Computed values

ordered WSe$_{0.5}$S$_{1.5}$ (P$\bar{6}$m2), temp. 300 K; r2SCAN+rVV10; median free path (heat carriers): 330 nm; median speed (heat carriers): 2.8 km/s; median lifetime (heat carriers): 68 ps
Tm$_{2}$Cu(SO$_{4}$)$_{2}$(TeO$_{3}$)$_{2}$ (P$\bar{1}$); r2SCAN+U; mean spins with what they induce (Cu): 1 μB